ZrTi4H5 in P42/m (element: H) was studied in a learned potential, harmonic, at constant volume, on a structure that the potential relaxed and DFT didn't, where its harmonic heat capacity at 298 K by a learned potential equals 124 J/(mol K).
Within PBEsol, YGa2 in P6/mmm is found to have an entropy at 298.15 K of 111.87 J/(mol K).
Within PBEsol, rutile SnO2 in P42/mnm (started as rutile) is found to have an entropy at 298.15 K of 56.10 J/(mol K). Experiment gives it a standard entropy of 49 J/(mol K) (tetragonal, 298.15 K).
orthorhombic LiAgTe in Pnma (temperature: 600) was studied in self-consistent phonons (a learned potential corrected by r2SCAN, on DFT's structure as the potential relaxed it when warm), where its lowest static frequency in the superlattice at 600 K by SCPH in a potential corrected to r2SCAN equals 16 cm⁻¹, its static frequency of the softest mode that doubles the cell at 600 K by SCPH in a potential corrected to r2SCAN equals 16 cm⁻¹, its static frequency of the lowest optical mode at Γ at 600 K by SCPH in a potential corrected to r2SCAN equals 17 cm⁻¹, its anharmonicity σ at 600 K by SCPH in a potential corrected to r2SCAN equals 0.59, its vibrational free energy at 600 K by SCPH in a potential corrected to r2SCAN equals -219.9 meV per atom and its vibrational entropy at 600 K by SCPH in a potential corrected to r2SCAN equals 178.8 J/(mol K).
θ-TaN in P-6m2 was studied in PBEsol, where its lowest optical phonon at the zone centre (negative if imaginary) equals 534.0 cm⁻¹, its mean linear thermal expansion coefficient at 300 K equals 4.080 10⁻⁶/K, its thermal expansion coefficient across the c axis at 300 K equals 4.190 10⁻⁶/K, its thermal expansion coefficient along the c axis at 300 K equals 3.859 10⁻⁶/K, its mean Grüneisen parameter at 300 K equals 1.539 and its heat capacity at constant pressure at 300 K equals 37.30 J/(mol K). Experiment gives TaN (hcp) a linear thermal expansion coefficient of 3.6 10⁻⁶/K. Experiment gives TaN (phase not stated) a linear thermal expansion coefficient of 3.6 10⁻⁶/K (294 to 977 K, approximate) and a linear thermal expansion coefficient of 3.6 10⁻⁶/K (300 to 973 K). Experiment gives TaN (ε, hexagonal, P-62m) a heat capacity of 41 J/(mol K).
orthorhombic Dy3Hg2CdSn2 in Cmcm was studied in PBEsol, quasi-harmonic to first order, at constant pressure, with the electrons' part, if any, where its heat capacity at constant pressure at 300 K by PBEsol equals 204.8 J/(mol K).
tetragonal Zn2SeTe in P-4m2 was studied in PBEsol, where its lowest optical phonon at the zone centre (negative if imaginary) equals 56.47 cm⁻¹, its mean linear thermal expansion coefficient at 300 K equals 7.829 10⁻⁶/K, its mean Grüneisen parameter at 300 K equals 0.838, its heat capacity at constant pressure at 300 K equals 96.08 J/(mol K) and its entropy at 298.15 K equals 155.44 J/(mol K).
CoNiBe2 in Fm-3m was studied in r2SCAN, harmonic, at constant volume, where its harmonic heat capacity at 298 K by r2SCAN equals 75.6 J/(mol K).
rhombohedral AgPb3BiTe5 in R3m (temperature: 600) was studied in self-consistent phonons (a learned potential corrected by r2SCAN+rVV10, on DFT's structure as the potential relaxed it when warm), where its vibrational entropy at 600 K by SCPH in a potential corrected to r2SCAN equals 706 J/(mol K).
Within a learned potential, harmonic, at constant volume, on a structure that the potential relaxed and DFT didn't, triclinic TlVI4 in P-1 is found to have a harmonic heat capacity at 298 K by a learned potential of 146.4 J/(mol K).
monoclinic Na2In2Se3S in Cm was studied in PET-OMAD-S (machine-learned potential), where its mean linear thermal expansion coefficient at 300 K equals 22.71 10⁻⁶/K, its mean Grüneisen parameter at 300 K equals 1.601, its heat capacity at constant pressure at 300 K equals 198.24 J/(mol K) and its entropy at 298.15 K equals 309.44 J/(mol K).
Within PBEsol, KI in Fm-3m is found to have a mean linear thermal expansion coefficient at 300 K of 40.78 10⁻⁶/K, a mean Grüneisen parameter at 300 K of 1.575, a heat capacity at constant pressure at 300 K of 52.12 J/(mol K) and an entropy at 298.15 K of 106.78 J/(mol K). In experiments on it, the linear thermal expansion coefficient is 42.7 10⁻⁶/K, the Grüneisen parameter is 1.41, the heat capacity is 55.1 J/(mol K) (298 K) and the standard entropy is 106.32 J/(mol K) (298.15 K).